Simulation summary

Formula; Symmetry; Case; Method; Remark; Result
amorphous O45.45Si36.36N18.18; -; Co in an interstitial position (Co_i), ⟨…⟩ over sites; DFT (r2SCAN); "the same calculation in HSE06 failed its lab check in oxides; a learned potential made the glass"; "ε(2+/+) − E_v 0.22 eV; ε(+/0) − E_v 2.10 eV"
Cu6TaNbSe8; F-43m; Mg atom occupying a Cu lattice site (Mg_Cu); r2SCAN with HSE06 band edges; further charges may be stable; "ε(+/0) − E_v 1.42 eV; E_c − ε(+/0) 0.88 eV"
Al5C3N; P63/mmc; antisite N on the Al sublattice (N_Al), Wyckoff position 4f (1/3, 2/3, 0.05); hybrid DFT (HSE06); further charges may be stable; "ε(0/4−) − E_v 1.58 eV; E_c − ε(0/4−) 0.73 eV"
post-perovskite MgGeO3; Cmcm; interstitial Ge; r2SCAN with HSE06 band edges; further charges may be stable; "ε(4+/2+) − E_v 2.29 eV; E_c − ε(4+/2+) 2.44 eV; ε(2+/0) − E_v 3.90 eV; E_c − ε(2+/0) 0.83 eV"
kyawthuite (bismuth antimonate); C2/c; missing O atom (v_O), 8f lattice site located at 0.1, 0.09, 0.96; DD-RSH-CAM; further charges may be stable; "ε(2+/0) − E_v 3.07 eV; E_c − ε(2+/0) 1.99 eV; ε(0/2−) − E_v 4.27 eV; E_c − ε(0/2−) 0.79 eV"
ordered Mg0.5Hg0.5S; P3m1; antisite Hg on the Mg sublattice (Hg_Mg); DD-RSH-CAM; -; "ε(4+/0) − E_v 0.40 eV; E_c − ε(4+/0) 1.91 eV"
xenotime yttrium phosphate; -; N atom occupying an O lattice site (N_O); hybrid DFT (HSE06); -; "ε(+/0) − E_v 1.36 eV; E_c − ε(+/0) 6.46 eV; ε(0/−) − E_v 2.82 eV; E_c − ε(0/−) 5.01 eV"
Te; R-3; Sb on Te's site; DD-RSH-CAM; -; "ε(0/−) − E_v 0.00 eV; E_c − ε(0/−) 0.70 eV"
Al2MoO6; P42/mnm; Al on Mo's site; hybrid DFT (HSE06); further charges may be stable; "ε(−/2−) − E_v 0.12 eV; E_c − ε(−/2−) 2.09 eV; ε(2−/3−) − E_v 1.25 eV; E_c − ε(2−/3−) 0.96 eV"
Nb2OF8; P2/c; missing F atom (v_F), at (x, y, z) = (0.46, 0.1, 0.08), Wyckoff 4g; DD-RSH-CAM; -; "ε(+/0) − E_v 6.48 eV; E_c − ε(+/0) 2.96 eV"
PrHo3S6; P21/m; F atom occupying a S lattice site (F_S), site multiplicity 2, Wyckoff letter e, coordinates 0.48 0.25 0.11; r2SCAN with HSE06 band edges; "further charges may be stable; 4f levels left out"; "ε(+/0) − E_v 1.75 eV; E_c − ε(+/0) 0.04 eV"
monoclinic hafnia; P21/c; N-N pair (N_O–N_O); hybrid DFT (HSE06); -; "ε(+/2−) − E_v 2.61 eV; E_c − ε(+/2−) 3.07 eV"
Li5TaO5; C2/m; native Ta interstitial (Ta_i); hybrid DFT (HSE06); -; "ε(4+/3+) − E_v 3.41 eV; E_c − ε(4+/3+) 1.95 eV; ε(3+/2+) − E_v 4.33 eV; E_c − ε(3+/2+) 1.04 eV"
AgZn2AlSe4; I-42m; F atom occupying a Se lattice site (F_Se); r2SCAN with HSE06 band edges; -; "ε(+/−) − E_v 1.86 eV; E_c − ε(+/−) 0.35 eV"
InAl3P4; P-43m; Si on Al's site; r2SCAN with HSE06 band edges; -; "ε(+/0) − E_v 2.33 eV; E_c − ε(+/0) 0.08 eV"
alpha-magnesium antimonide; -; Sc atom occupying a Mg lattice site (Sc_Mg), crystallographic site 1a located at 0, 0, 0; r2SCAN+rVV10 with HSE06 band edges; -; "ε(+/0) − E_v 0.57 eV; E_c − ε(+/0) 0.06 eV"